Calculated properties

Calculations on P4$_{1}$2$_{1}$2 silica(100) on a Pm$\bar{3}$m strontium zirconate (110) substrate with r2SCAN+rVV10 yield a shortest interfacial contact distance of 1.60 Å.

With r2SCAN+rVV10, we obtain for F$\bar{4}$3m indium phosphide (100) on an I4/mmm barium peroxide (001) substrate a shortest interfacial contact distance of 1.56 Å.

With r2SCAN+rVV10, we obtain for P4$_{1}$32 Ta$_{3}$Al$_{2}$C(100) on an I$\bar{4}$2m Zr$_{3}$GeO$_{8}$(001) substrate a shortest interfacial contact distance of 1.76 Å and an interface dipole potential step ΔV of 0.12 eV.

Calculations on Cmcm NiB(111) on P2/c YTaO4(010) with r2SCAN+rVV10 yield a shortest interfacial contact distance of 1.49 Å and an interface dipole potential step ΔV of 1.76 eV.

With r2SCAN+rVV10, we obtain for P6$_{3}$/mmc beryllium(10$\bar{1}$1) on an I4$_{1}$/amd tantalum borate (100) substrate a shortest interfacial contact distance of 1.51 Å and an interface dipole potential step ΔV of 0.31 eV.

Calculations on I4/mcm pentavanadium trisilicide (100) on an I4$_{1}$md niobium arsenide (001) substrate with r2SCAN+rVV10 yield a shortest interfacial contact distance of 2.56 Å.

With r2SCAN+rVV10, we obtain for Fm$\bar{3}$m ytterbium(100) on a P4/nmm strontium hydride chloride (001) substrate a shortest interfacial contact distance of 2.94 Å and an interface dipole potential step ΔV of 0.418 eV.

With r2SCAN+rVV10, we obtain for P6/mmm tantalum diboride (10$\bar{1}$1) on a F$\bar{4}$3m gallium phosphide (110) substrate a shortest interfacial contact distance of 1.95 Å and an interface dipole potential step ΔV of 0.01 eV.

With r2SCAN+rVV10, we obtain for Cmcm YGe(010) on a Cmcm calcium sulfate (100) substrate a shortest interfacial contact distance of 2.38 Å and an interface dipole potential step ΔV of 0.05 eV.

With r2SCAN+rVV10, we obtain for Pnma strontium indate (001) on a F$\bar{4}$3m boron phosphide (100) substrate a shortest interfacial contact distance of 1.48 Å and an interface dipole potential step ΔV of -1.89 eV.

Calculations on Pm$\bar{3}$m NbRh$_{3}$(111) on a R$\bar{3}$ MgPSe$_{3}$(0001) substrate with r2SCAN+rVV10 yield a shortest interfacial contact distance of 2.24 Å and an interface dipole potential step ΔV of -0.23 eV.

Calculations on Fm$\bar{3}$m lutetium monosulfide (100) on a Pmn2$_{1}$ AgCu$_{2}$PS$_{4}$(010) substrate with r2SCAN+rVV10 yield a shortest interfacial contact distance of 2.48 Å and an interface dipole potential step ΔV of -2.63 eV.

Calculations on I41/amd YSi2(101) on I41/a HfGeO4(103) with r2SCAN+rVV10 yield a shortest interfacial contact distance of 1.65 Å and an interface dipole potential step ΔV of -1.23 eV.

With r2SCAN+rVV10, we obtain for P6/mmm HfB2(0001) on P-3m1 Pr2O2Se(0001) a shortest interfacial contact distance of 2.13 Å and an interface dipole potential step ΔV of 2.57 eV.

Calculations on Fd-3m C(111) on Cmce P(010) with r2SCAN+rVV10 yield a shortest interfacial contact distance of 1.91 Å.

Calculations on R-3m RbLaS2(0001) on P43212 SiO2(100) with r2SCAN+rVV10 yield a shortest interfacial contact distance of 2.13 Å and an interface dipole potential step ΔV of -7.46 eV.